Calculated properties

PBE+U predicts that Cd₂Fe₂O₅ (Cc) has a magnetic moment of 0.00 μB per formula unit.
DFT-PBEsol predicts that BaCo₂P₂ (I4/mmm) (remark: the magnetic order is undecided) has a total magnetic moment per formula unit of 0.48 μB.
DFT-r2SCAN gives Sr₂Bi₂ZnTi₃O₁₂ (Cm) a net magnetic moment of 0.00 μB per formula unit.
r²SCAN+rVV10 gives As₂TeSe₂ (C2/m) a magnetic moment of 0.00 μB per formula unit.
r²SCAN+rVV10 gives Zn₄SnO₅ (Pmn2₁) a net moment of 0.00 μB/formula unit.
DFT (LDA) gives B20 MnSi (P213) a net moment per formula unit of 0.74 μB.
DFT-PBE predicts that L21 VNi₂Sn (remark: other calculations of this phase find no net moment) has a total spin moment of 0.63 μB/formula unit.
DFT-PBE predicts that CdBeTiPb₂ (P4/nmm) (remark: doubtful; another spin order may be lower) has a total magnetic moment of 0.60 μB/formula unit.
SOGGA gives inverse Heusler Mn2CoAl (F-43m) (remark: doubtful) a total spin moment of 2.00 μB/formula unit.
DFT-r2SCAN gives CsLiMg₄(BF₄)₁₀ (P1̄) a net moment of 0.00 μB/formula unit.
DFT-r2SCAN gives Sr2IrCuO6 (I4/m) (remark: not the ground state) a total magnetic moment of 3.96 μB/formula unit.
DFT-r2SCAN predicts that Cs₂RbIrO₄ (I4̄m2) has a net moment per formula unit of 0.00 μB.